First-principles data

Calculations on BiSr2BaBr3 (P4/mmm) with HSE06 hybrid DFT yield a total spin moment per formula unit of 0.00 μB.
With r²SCAN+rVV10, we obtain for TaS4I (P2/m) a total spin moment per formula unit of 0.00 μB.
Calculations on InCdEuLi (F-43m) with r2SCAN meta-GGA yield a total spin moment per formula unit of 0.00 μB.
With r²SCAN+U, we obtain for AgKO (I4/mmm) a total spin moment per formula unit of 0.00 μB.